## (01-12)-oriented rhombohedral Cu$_{4}$SnP$_{10}$ surface [R3m], half a layer of CuP$_{2}$ termination above Sn, from the bulk band edges
DFT-r2SCAN results
surface EA: 4.60 eV

## (101)-oriented tetragonal GaAlTeO$_{6}$ surface [P4$_{2}$nm], O termination above Al, from the bulk band edges
DFT-HSE06 results
surface EA: 4.70 eV

## (001)-oriented double perovskite Sr$_{2}$ScNbO$_{6}$ surface [P2$_{1}$/c], 2 O termination above ScNb, from the bulk band edges
DFT-HSE06 results
surface EA: 2.24 eV

## MgNb3O8 [Cm], (40-1) surface, ending in 1.5 O (out of 2 O) over Nb, from the bulk band edges
DFT-r2SCAN results
surface EA: 3.77 eV

## CdI2, Te substituting for I in a sheet, 1 in 24
HISS results
EA: 6.11 eV

## (001)-oriented monoclinic MgTi$_{2}$O$_{2}$(PO$_{4}$)$_{2}$ surface [P2$_{1}$/c], Ti termination above 2 O, from the bulk band edges
DFT-r2SCAN results
surface EA: 3.47 eV

## (01-18)-oriented rhombohedral CdZnTe$_{2}$ surface [R3m], Te termination above CdZnTe, from the bulk band edges
DFT-HSE06 results
surface EA: 3.97 eV

## Sc$_{2}$Se$_{3}$, substitutional lead on the scandium site in a sheet, sublattice concentration 1/14
DFT-HSE06 results
remark: doubtful
EA: 6.01 eV

## (111)-oriented orthorhombic GaSbS$_{3}$ surface [Pnma], S (out of GaS) termination above GaS, SbS, Ga (out of GaS) and S, from the bulk band edges
r²SCAN+rVV10 results
surface EA: 4.68 eV

## (100)-oriented orthorhombic GaB$_{2}$As$_{2}$Sb surface [Imm2], 7.1 Å thick film
mBEEF results
surface EA: 4.49 eV

## Ba2P2O7 [Pnma], (001) surface, ending in Ba over 2 O, from the bulk band edges
DFT-r2SCAN results
surface EA: -0.19 eV

## (001)-oriented tetragonal SrSnF$_{4}$ surface [P4/nmm], Sn termination above 2 F, from the bulk band edges
DFT-HSE06 results
surface EA: 1.93 eV

## (10-17)-oriented rhombohedral GeSbTe$_{3}$ surface [R-3], half a layer of Te termination above Te (out of SbTe), Ge, Sb (out of SbTe), Te, half a layer of Te and Te, from the bulk band edges
r²SCAN+rVV10 results
surface EA: 4.41 eV

## (001)-oriented monoclinic C$_{32}$H$_{24}$N$_{2}$O$_{8}$Rh$_{2}$ surface [C2/m], H termination above C, 2 H, 2 C, 2 C, 2 H, C, H, C, C, 2 H and C$_{2}$O$_{2}$, from the bulk band edges
r²SCAN+rVV10 results
surface EA: 2.46 eV

## tetragonal Cu$_{2}$CrS$_{4}$ [I-42m], nanosheet, 3 monolayers
rVV10 results
surface EA: 5.28 eV

## Sr3V2H2O5 [Immm], (101) surface, ending in H over Sr and H, from the bulk band edges
DFT-r2SCAN results
surface EA: 1.53 eV